DFT results

Task: estimate the r2SCAN result for GaS₅Sr₂Ti (Cmc2₁).
Answer: conduction-band effective mass along a 11 m_e

Q: What does r2SCAN+U give for NiSeO2 (P1)?
A: The me* at 6° from a is 1.7 m_e, the electron effective mass at 9° from the normal to the ac plane is 10 m_e and the electron effective mass at 4° from the normal to the ab plane is 32 m_e.